Calculated properties

## BaHSCl (P63mc, no. 186)
hybrid DFT (HSE06) results
unit cell volume (8 atoms): 216.9 Å³

## CsGaCl3 (Pm-3m, no. 221)
DFT (r2SCAN) results
unit cell volume (5 atoms): 136.2 Å³
volume per atom: 27.24 Å³

## Fe3Ge2 (R-3m)
DFT (r2SCAN) results
unit cell volume (hexagonal axes, Z = 6): 414.0 Å³

## MgPd2ZnAl2 (P-3m1, no. 164)
DFT (r2SCAN) results
unit cell volume: 89.16 Å³
number of formula units Z: 1
volume per atom: 14.86 Å³